Al<sub>2</sub>NOSc<sub>4</sub>Zr<sub>2</sub> in I4/mmm / DFT (PBEsol) / volume of the unit cell (20 atoms) 332.7 Å³ / volume per atom 16.64 Å³
Ag5Sn in R32 / HSE12 / volume of the unit cell (hexagonal axes) 334.0 Å³ / number of atoms in the cell 18
BrCeTe in Pnma / r2SCAN+rVV10 / volume of the unit cell 419.2 Å³ / number of formula units Z 4
Cs<sub>2</sub>Se<sub>3</sub> in Cmc2<sub>1</sub> / DFT (PBEsol) / volume of the unit cell 719.6 Å³ / number of atoms in the cell 20